Calculated properties

r²SCAN+rVV10 predicts that Rb2SrBr4 [#55] has an energy above hull of 12 meV/atom, a cohesive energy of 3.54 eV/atom and a density of 3.58 g/cm³.
r2SCAN gives KEu2Si4O10F [#14] an energy above hull of 0.0 meV/atom, a cohesive energy of 6.09 eV/atom and a density of 4.06 g/cm³.
r²SCAN+U predicts that 4H-BaSrMn2O6 has an energy above hull of 2 meV/atom and a density of 5.86 g/cm³.
r²SCAN+rVV10 predicts that C2H5ClN4 [#14] has an energy above hull of 282 meV/atom, a cohesive energy of 4.09 eV/atom and a density of 1.53 g/cm³.
r2SCAN gives Sr2EuNbO6 [#14] an energy above hull of 0.0 meV/atom, a cohesive energy of 6.11 eV/atom and a density of 5.94 g/cm³.
r2SCAN gives AcMgH5 [#63] an energy above hull of 5 meV/atom, a cohesive energy of 2.91 eV/atom, a density of 5.63 g/cm³ and a formation energy with spin-orbit coupling of -0.492 eV/atom.
r2SCAN gives baddeleyite-type titania [#14] an energy above hull of 41 meV/atom, a cohesive energy of 6.74 eV/atom and a density of 4.57 g/cm³. As measured, it has a density of 4.72 g/cm³ (akaogiite). As measured, TiO2 (phase not stated) has a cohesive energy of 6.45 eV per atom (heats of formation).
r²SCAN+U+rVV10 gives CsAgMnCl6 [#149] an energy above hull of 109 meV/atom and a density of 3.00 g/cm³.